First-principles data

According to PBEsol+DMFT at 600 K, Fe2Ba3O6 (I4/mmm) (double counting: following, kelvin: 600) has a magnetic ions' share of the states at the poorer edge of the gap by DMFT, taken as 0 if there is no gap or a wide band sets it of 49 %.

At the r2SCAN level, LiTiO2 (Fd-3m) shows a largest atomic moment of 0.57 μB, a magnetisation of 0.04 T, a size of the spin polarisation at Fermi level of 14 % and a lead of parallel spins over the best other order of -8 meV per magnetic atom.

At the r²SCAN's bands with HSE06's correction to the gap (with spin-orbit coupling) level, perovskite TaKO3 (temperature: 300, carriers: electrons, doping: 19) shows a computed band gap with spin-orbit coupling of 3.44 eV. Measurements on it find a band gap of 3.5 eV (perovskite, approximate).

According to r2SCAN, NbCo2Al (P4/mmm) has a lowest optical phonon at the zone centre (negative if imaginary) of 169.1 cm⁻¹.